Simulation summary

Compound & Symmetry & Theory & Remark & Result \\
\hline
Ti3HfN4 & Pmmm & MACE-MPA-0 (machine-learned potential) & - & volume of the unit cell (8 atoms) 81.46 Å³ \\
AlCu2Co2 & I4/mmm & EAM (force field) & - & conventional cell volume 124.2 Å³; number of atoms in the cell 10 \\
Al2InScO6 & R3 & PBEsol & - & unit cell volume (hexagonal axes) 298.3 Å³; number of formula units Z 3 \\
Zn3HgS4 & Amm2 & vdW-DF3-opt2 & - & cell volume V (16 atoms) 355.0 Å³ \\
Al4FeZr & Cmme & r2SCAN & - & cell volume V (Z = 8) 748.3 Å³ \\
Rb3PbGe2Cl9 & P-3m1 & r2SCAN+rVV10 & - & conventional cell volume (Z = 1) 454.9 Å³ \\
GaMn2C & C2/m & HSE06 & doubtful & unit-cell volume 99.48 Å³; number of atoms in the cell 8 \\
Ta2TiC2 & R-3m & r2SCAN & - & unit cell volume (hexagonal axes, 15 atoms) 185.5 Å³; volume per atom 12.37 Å³ \\
LaBi2AlO6 & R3 & MACE-MPA-0 (machine-learned potential) & - & cell volume (hexagonal axes) 443.4 Å³; number of atoms in the cell 30; volume per atom 14.78 Å³ \\
GeSc2Te4 & I-4 & HSE06 & - & unit-cell volume 528.9 Å³; number of atoms in the cell 14 \\
Sn4Co & Ccce & LDA & - & cell volume V 426.5 Å³; number of atoms in the cell 20 \\
NbIBr3 & P-1 & r2SCAN & - & unit-cell volume 332.0 Å³; number of atoms in the cell 10 \\
MnRbCs2O4 & Imm2 & PBEsol & - & cell volume (Z = 2) 353.8 Å³ \\
MoBC & P-6m2 & PET-OMat-S (machine-learned potential) & - & cell volume V 26.43 Å³; number of formula units Z 1 \\
ReO3-type UO3 & - & r2SCANh & - & volume of the unit cell 70.04 Å³; number of formula units Z 1 \\
Pd6IrTa2 & C2/m & r2SCAN & - & cell volume V 274.7 Å³; number of formula units Z 2 \\